First-principles data

GeS2 (P4_2/nmc) was studied in r2SCAN+rVV10, where its mean vibrational wavenumber of the Ge sublattice equals 207 1/cm and its mean vibrational wavenumber of the S sublattice equals 258 1/cm.
GaRuO4 (P21/c) was studied in r2SCAN, where its √⟨u²⟩ per Cartesian component for Ga at 298 K equals 0.064 Å, its √⟨u²⟩ per Cartesian component for Ru at 298 K equals 0.050 Å and its √⟨u²⟩ per Cartesian component for O at 298 K equals 0.070 Å.
Within r2SCAN, VCuSb (P4/nmm) is found to have an electric field gradient Vzz at V of 0.29 ×10²¹ V/m², a quadrupole asymmetry parameter for vanadium of 0.00, a V NQCC (absolute value) of 0.367 MHz, a position of the highest-frequency peak in the vanadium NQR spectrum of 0.079 MHz, an electric field gradient Vzz at Cu of -0.87 ×10²¹ V/m² and a quadrupole asymmetry parameter for copper of 0.00.
Sr3Mo2O7 (Immm) was studied in r2SCAN+U, where its stiffness matrix element C44 equals 66.5 GPa, its stiffness matrix element C55 equals 63.8 GPa and its stiffness matrix element C66 equals 61.0 GPa.
TeI4 (P-1) was studied in r2SCAN+rVV10, where its energy above hull (E_hull) equals 0.0 meV/atom, its cohesive energy equals 1.79 eV per atom, its theoretical density equals 5.08 g/cm^3 and its ΔHf (incl. SOC) equals -0.122 eV per atom. Experiment gives TeI4 (orthorhombic, Pnma) a density of 5.145 g/cm³. Experiment gives TeI4 (phase not stated) a formation enthalpy of -45.18 kJ/mol (298.15 K, vapour pressure).
Within r2SCAN, Np(BH4)3 (Fm-3c) is found to have a DOS effective mass md* of the conduction band of 21 m_e, a Nc at 300 K of 2.4e+21 cm⁻³, a separation between the lowest conduction band and the next one of the same spin of 0.00 eV, an energy distance to the bottom of the conduction band of opposite spin of 0.71 eV, a density of states effective mass of holes of 28 m_e and an effective density of states in the valence band at 300 K of 3.7e+21 cm⁻³.
Tl2PbS2 (P-3m1) was studied in r2SCAN+rVV10, where its exfoliation energy (E_exf) equals 22.5 meV/Å², its exfoliation energy per atom equals 67 meV/atom and its interlayer binding energy for an energetically more favourable stacking equals 22.8 meV/Å².
AlSeI (Pca2_1) was studied in r2SCAN+rVV10, where its atomic volume equals 32.4 Å3/atom.